When AcCs3O6Sb2 (P-3m1, trigonal) is calculated with r²SCAN+rVV10, the electron mass (in the ab plane) is 1.0 m_e and the electron mass (along c) is 7.9 m_e.
We ran r2SCAN meta-GGA on the rock salt cerium mononitride(110) surface (terminated by CeN over CeN) and found that its tensile surface stress averaged over directions is 1.1 N/m.
When N substituting for O (N_O) in BaO3Zn2 (Immm, orthorhombic) (Wyckoff 4j, x = 0.5, y = 0, z = 0.21) is calculated with r²SCAN with HSE06 band edges (remark: further charges may be stable), the zero phonon line (electron capture at charge 0) is 1.81 eV, the relaxation energy (electron capture at charge 0) is 0.78 eV, the mean phonon energy (electron capture at charge 0) is 48 meV, the lower bound on the Huang Rhys factor (electron capture at charge 0) is 16.3, the classical barrier to nonradiative capture (electron capture at charge 0) is 0.34 eV and the emission peak if radiative (electron capture at charge 0) is 1.03 eV.
We ran HSE06 hybrid DFT on Se substituting for Cl (Se_Cl) in antiperovskite ClNa3O (remark: further charges may be stable) and found that its transition level above valence band (0/-1) is 0.68 eV and its transition level below conduction band (0/-1) is 2.91 eV.
We ran r2SCAN meta-GGA on Na2O6PbU (R3, rhombohedral) and found that its field gradient Vzz (Pb) is 1.63 ×10²¹ V/m², its field gradient's asymmetry (Pb) is 0.00, its field gradient Vzz (U) is -3.15 ×10²¹ V/m² and its field gradient's asymmetry (U) is 0.00.
We ran r2SCAN meta-GGA on Ge2IrPd3 (Ibam, orthorhombic) and found that its reflectance (450 nm) is 50 %, its reflectance (550 nm) is 52 %, its reflectance (633 nm) is 55 % and its reflectance (650 nm) is 55 %.
When KNiH9C2O10 (P-1) is calculated with r²SCAN+U, the nearest neighbours (H–O) is 0.98 Å, the nearest neighbours (C–O) is 1.27 Å, the nearest neighbours (Ni–O) is 2.05 Å and the nearest neighbours (K–O) is 2.83 Å.
We ran r²SCAN+rVV10 on AlCsP2S3Se4 (C2, monoclinic) and found that its energy above hull is 5 meV/atom, its cohesive energy is 3.53 eV/atom and its density is 3.56 g/cm³.